Crystal	Space group	Functional	Result
cubic LaAlO3	Pm-3m	DFT-PBE	unit-cell volume (5 atoms) 55.60 Å³
orthorhombic KFr3Br4	Cmmm, orthorhombic	DFT-PBEsol	cell volume (Z = 2) 734.9 Å³; volume per atom 45.93 Å³
bcc wolfram	-	DFT-r2SCAN	cell volume (2 atoms) 31.95 Å³
SnSiF6	R-3	r2SCAN+rVV10	unit cell volume (hexagonal axes, 24 atoms) 310.1 Å³; volume per atom 12.92 Å³
orthorhombic ScGeSi	Cmcm, orthorhombic	r2SCAN+rVV10	unit cell volume (12 atoms) 208.8 Å³
cubic Al7Co	Fm-3m, cubic	DFT (LDA)	volume of the unit cell (Z = 4) 461.5 Å³; volume per atom 14.42 Å³
tetragonal SnMnAgCuSe4	I-4, tetragonal	DFT-PBEsol	volume of the conventional unit cell (16 atoms) 388.7 Å³
tetragonal CdO (cadmium monoxide)	P42/mnm, tetragonal	PET-MAD-S 1.6 (machine-learned potential)	unit-cell volume (Z = 4) 135.4 Å³; volume per atom 16.92 Å³